Calculated properties

r²SCAN run on Y2Ag3Al5 (space group Ibam) finished: formation energy per atom = -0.38 eV/atom
LDA run on LaTiPd2 (space group P4/mmm) (remark: doubtful: it includes the strain energy of another functional's geometry) finished: formation energy per atom = -0.56 eV/atom
r2SCAN+rVV10 run on LiGaO2 (space group Pnma) finished: formation energy per atom = -2.21 eV/atom
r²SCAN run on BiTiTaO6 (space group P-31c) finished: formation energy per atom = -2.71 eV/atom
r²SCAN run on LiMgPd2Al2 (space group Pmc21) finished: formation energy per atom = -0.62 eV/atom
r²SCAN run on Ag2CuAsSe4 (space group Aem2) (remark: doubtful: it includes the strain energy of another functional's geometry) finished: formation energy per atom = -0.07 eV/atom
rVV10 run on β-lead dioxide finished: formation energy per atom = -0.95 eV/atom [lab value: formation enthalpy -66.3 kcal/mol (298 K)]
r²SCAN run on TiTaAl (space group Pnma) finished: formation energy per atom = -0.28 eV/atom
r2SCAN+rVV10 run on Ag2BrClF (space group C2/m) finished: formation energy per atom = -0.75 eV/atom
r2SCAN+rVV10 run on Sc3Rh7P4 (space group C2/m) finished: formation energy per atom = -1.16 eV/atom
r2SCAN0 run on Cu2CdSiS4 (space group Pmn21) finished: formation energy per atom = -0.75 eV/atom
GGA-PBEsol run on PdIr2Si2 (space group P-3m1) finished: formation energy per atom = -0.58 eV/atom
LAK run on BaPbIn4O8 (space group Pm) (remark: doubtful: it includes the strain energy of another functional's geometry) finished: formation energy per atom = -1.92 eV/atom
r2SCAN+rVV10 run on BaSm2Se4 (space group Pnma) finished: formation energy per atom = -2.31 eV/atom
PET-MAD-S 1.6 (machine-learned potential) run on Ga4B2As5Sb (space group P3m1) finished: formation energy per atom = -0.14 eV/atom
r²SCAN run on SrY2Ga2 (space group P4/mbm) finished: formation energy per atom = -0.44 eV/atom
LDA run on Cu3BiS4 (space group I-42m) (remark: doubtful: it includes the strain energy of another functional's geometry) finished: formation energy per atom = -0.31 eV/atom
r2SCAN+rVV10 run on La4SbSe3 (space group Cmmm) finished: formation energy per atom = -2.08 eV/atom
GGA-PBEsol run on 2H-YCuO2 finished: formation energy per atom = -2.43 eV/atom
r²SCAN run on BaAl2Si2 (space group I4/mmm) finished: formation energy per atom = -0.24 eV/atom
r2SCAN+U run on K2Fe2O(BO3)2 (space group P321) finished: formation energy per atom = -2.20 eV/atom
r2SCAN+rVV10 run on LaVS4 (space group P21/m) finished: formation energy per atom = -1.47 eV/atom
GGA-PBEsol run on Nb4Cr2IrRh (space group P4/mmm), (2,2) superlattice finished: formation energy per atom = -0.20 eV/atom
r²SCAN run on Ti5NbC5 (space group Cm) finished: formation energy per atom = -0.95 eV/atom
r²SCAN run on Mg4Ag2Zn3 (space group P-3m1) finished: formation energy per atom = -0.11 eV/atom
MS-B86bl run on CaCu4P2 (space group R-3m) (remark: doubtful: it includes the strain energy of another functional's geometry) finished: formation energy per atom = -0.39 eV/atom
r²SCAN run on cubic spinel Zn2GeO4 (space group Fd-3m), no spin finished: formation energy per atom = -1.71 eV/atom
r2SCAN+rVV10 run on β-bismuth oxide finished: formation energy per atom = -1.33 eV/atom [lab value: Bi2O3 (monoclinic, P21/c): formation enthalpy -574 kJ/mol (298 K)]
HSE run on Fr2NaGaF6 (space group Fm-3m) finished: formation energy per atom = -2.86 eV/atom
r²SCAN run on Co4Ni (space group P63/mmc) finished: formation energy per atom = -0.01 eV/atom
r²SCAN run on MgNb2O4 (space group Cc) finished: formation energy per atom = -2.73 eV/atom
r2SCAN+rVV10 run on LiHgSnI3 (space group P21/m) finished: formation energy per atom = -0.63 eV/atom